Compound, Space group, Functional, Result
triclinic Sc6Hf2N7, P-1, r2SCAN meta-GGA, cell volume (Z = 1) 183.6 Å³
Pb2BiNbO6, Amm2, MACE-MPA-0 (machine-learned potential), cell volume 352.1 Å³; number of formula units Z 2; volume per atom 17.61 Å³
monoclinic Y6P2Sb3As, Cm, DFT (PBEsol), cell volume (Z = 2) 610.1 Å³
orthorhombic Lu3CuC4, Immm, r2SCAN meta-GGA, cell volume 206.2 Å³; number of formula units Z 2
Ga2PSb, I-42d, r2SCAN meta-GGA, cell volume 386.0 Å³; number of formula units Z 4; volume per atom 24.13 Å³
GeSe2, I-42d, SCAN, cell volume (Z = 4) 335.6 Å³; volume per atom 27.96 Å³
orthorhombic Zr2Ga6H, Amm2, r2SCAN meta-GGA, cell volume 280.4 Å³; number of atoms in the cell 18
triclinic IrP2O7, P-1, r2SCAN meta-GGA, cell volume 252.2 Å³; number of formula units Z 2
tetragonal VSbO5, P4/nmm, vdW-DF2, cell volume 206.2 Å³; number of formula units Z 2
Sr3IrGa, Pmmn, r2SCAN meta-GGA, cell volume 316.5 Å³; number of atoms in the cell 10
vacancy-ordered double perovskite Rb2PtCl6, Fm-3m, DFT (PBEsol), cell volume 965.3 Å³; number of atoms in the cell 36
cubic IrSb2, Pa-3, DFT (PBE), cell volume (Z = 4) 273.1 Å³